Q: What does r²SCAN give for Sr$_{2}$MgZn$_{2}$Sn$_{2}$(PO$_{4}$)$_{4}$ [No. 1]?
A: The effective hole mass 13° away from the [1$\bar{1}$0] direction is 0.79 m_e and the m$_{h}$ at 19° to [100] is 6.5 m_e.

Task: estimate the r²SCAN result for Y$_{3}$ZrO$_{6}$ [No. 148].
Answer: m$_{h}$ (∥ ab) 1.4 m_e and hole mass parallel to the c-axis 2.1 m_e

Task: estimate the r²SCAN result for Na$_{3}$Th(PO$_{4}$)(P$_{2}$O$_{7}$) [No. 2].
Answer: effective hole mass 15° away from the [110] direction 4.9 m_e, effective hole mass 21° away from the [10$\bar{1}$] direction 8.9 m_e and effective hole mass 19° away from the [1$\bar{1}$1] direction 22 m_e

Task: estimate the r²SCAN result for cobalt phosphoselenide [No. 14].
Answer: m$_{h}$ at 13° to [100] 0.28 m_e, hole eff. mass (13° from ab-plane normal) 0.33 m_e and hole effective mass along b 0.90 m_e

Q: What does r²SCAN give for sodium niobate [No. 62]?
A: The hole effective mass along b is 3.4 m_e, the hole mass parallel to the c-axis is 4.9 m_e and the m$_{h}$* along a is 5.1 m_e.

Q: What does r²SCAN+rVV10 give for C$_{14}$H$_{10}$Br$_{2}$N$_{2}$ [No. 14]?
A: The hole effective mass along b is 5.0 m_e and the m$_{h}$* along a is 6.5 m_e.

Task: estimate the r²SCAN+rVV10 result for C12H19N3O4 [Pc].
Answer: m$_{h}$ at 3° to [100] 2.0 m_e and hole eff. mass (3° from ab-plane normal) 31 m_e

Task: estimate the r²SCAN+U+rVV10 result for AgCoF$_{6}$ [No. 2].
Answer: hole effective mass m$_{h}$* at 9° from the b* axis 1.2 m_e, effective mass of holes at 15° to the c-axis 7.6 m_e and m$_{h}$ at 13° to [100] 13 m_e

Task: estimate the r²SCAN+rVV10 result for CsGdSe$_{4}$ [No. 125].
Answer: m$_{h}$ (∥ ab) 0.35 m_e

Q: What does r²SCAN+U give for CaV2O5 [Pmmn]?
A: The m$_{h}$* along a is 2.3 m_e.

Q: What does r²SCAN give for Hg$_{2}$OsF$_{8}$ [No. 2]?
A: The effective hole mass 8° away from the [011] direction is 1.6 m_e, the effective hole mass 21° away from the [01$\bar{1}$] direction is 19 m_e and the m$_{h}$ at 11° to [100] is 25 m_e.

Task: estimate the r²SCAN+rVV10 result for C17H17N3O2S [P21].
Answer: m$_{h}$ at 2° to [100] 10 m_e and hole effective mass along b 17 m_e

Q: What does r²SCAN give for Sm$_{3}$InS$_{6}$ [No. 58]?
A: The hole effective mass along b is 1.0 m_e, the hole mass parallel to the c-axis is 2.2 m_e and the m$_{h}$* along a is 2.5 m_e.

Q: What does r²SCAN+U+rVV10 give for Na$_{2}$SrMnBr$_{6}$ [No. 146]?
A: The m$_{h}$ (∥ ab) is 7.1 m_e and the hole mass parallel to the c-axis is 6.0 m_e.

Q: What does r²SCAN give for Na3Ir2O6 [R-3]?
A: The m$_{h}$ (∥ ab) is 6.3 m_e and the hole mass parallel to the c-axis is 0.57 m_e.

Q: What does r²SCAN+rVV10 give for RbIn$_{2}$PuI$_{6}$ [No. 146]?
A: The m$_{h}$ (∥ ab) is 0.81 m_e and the hole mass parallel to the c-axis is 1.2 m_e.